Calculated properties

[r²SCAN] Sr2ScIr4Sn3 (P-4m2): density of states at the Fermi energy including spin-orbit interaction = 0.43 per eV per atom
[r²SCAN] VWPt2 (Cmmm): plasma energy ħω_p = 4.15 eV, Fermi velocity v_F (rms) = 4.33 ×10⁵ m/s, electrical resistivity times electron MFP = 14.2 ×10⁻¹⁶ Ω m², lowest free-carrier plasma energy = 3.85 eV, maximum plasma frequency = 4.41 eV, resistivity–mean free path product along the best axis = 13.7 ×10⁻¹⁶ Ω m²
[r²SCAN+rVV10] C6H8MnO4S2 (P2_12_12): average on-site plus induced spin moment μ_s per Mn = 5 μ_B
[r²SCAN+rVV10] Sr3TlBi2 (Immm): per-atom electron population of the occupied Bi(6p) states = 4.6, Bi 6p-band center vs. E_F (occupied states) = -1.34 eV
[r²SCAN] CrFe3Sb4(10-10) slab (P-3m1), thickness t = 3.4 Å: electron work function = 4.6 eV
[r²SCAN] Sr/BAs(110) interface: interfacial energy = -2.16 J m⁻²
[r²SCAN+rVV10] BaS(100) (Fm-3m)/RbLaSe2(10-14) (R-3m) junction: work of separation = 0.878 J m⁻², shortest interfacial contact distance = 2.99 Å, interface dipole potential step ΔV = -0.516 eV
[r²SCAN] Nb3Mn8In (Cm): elastic constant C46 = 1.6 GPa
[r²SCAN] Sc2TiO5 (P1): ε_s = 17
[r²SCAN] TmWO4Br (P-1): effective mass of electrons = 1.80 m_0
[HSE06] 2H-BaNiO3 (P63/mmc): theoretical smallest direct gap = 3.193 eV
[MACE-MPA-0+D3(BJ) (machine-learned potential)] Ca2InO3Cl (P4/nmm): mean atomic volume = 16 A^3/atom
[r²SCAN] Pd2PtAl3 (P4/mmm): DOS at the Fermi level = 0.30 per eV per atom
[SevenNet-l3i5 (machine-learned potential)] LuScNi2Al4 (Amm2), 1 + 1 superlattice: enthalpy of formation = -0.7 eV/atom
[r²SCANh] B4C (Cm): enthalpy of formation = -0.1 eV/atom; vs lab value: B4C (R-3m): formation enthalpy -71.1 kJ/mol (298.15 K)
[PBEsol+D3(BJ)] COSe (R3m) (remark: doubtful): effective mass of electrons = 2.30 m_0
[r²SCAN+rVV10 shifted to the HSE06 gap] C18H20Li2O12 (P-1): theoretical onset–gap separation (E_onset − E_gap) = 0.25 eV, direct absorption onset at α = 10 μm⁻¹ = 3.70 eV, α_direct at λ = 589 nm = 0.00 per μm, ideal solar cell efficiency η (thickness L = 0.5 μm, direct absorption) = 7.3 %
[PET-OMAD-S (machine-learned potential)] TiPtPd2 (P4/mmm): mean atomic volume = 15 A^3/atom
[HSE06] Sr2PtPd3Ga4 (P-4m2), neutral missing palladium atom (VPd) (4-fold site), 30-atom host supercell: electronic density of states near the Fermi level (within about 0.4 eV) = 0.399 states/eV per atom
[r²SCAN+U] Co2(SO4)3 (R-3c): enthalpy of formation = -1.4 eV/atom
[PBEsol] TaMoVCrC2 (P4mm), +2% uniaxial strain along [110], other dimensions held: theoretical energy band gap = 0.0 eV
[r²SCAN+rVV10] RbLiUTe3 (Cmcm): principal component of the electric field gradient at the rubidium site = 0.68 ×10²¹ V/m², electric field gradient asymmetry η at the rubidium nucleus = 0.26, Rb quadrupolar coupling constant C_Q (absolute value) = 2.20 MHz, highest Rb NQR frequency = 1.11 MHz, principal component of the electric field gradient at the lithium site = -0.034 ×10²¹ V/m², electric field gradient asymmetry η at the lithium nucleus = 0.92
[HSE06] CuCo7 (P-6m2) (remark: doubtful: the cell isn't fully relaxed): enthalpy of formation = 0.0 eV/atom
[LDA] HfV (Pm-3m), noncoplanar tetrahedral spin state: electronic density of states near the Fermi level (within about 0.4 eV) = 1.612 states/eV per atom, largest single-site spin moment (m_max) = 1.284 μ_B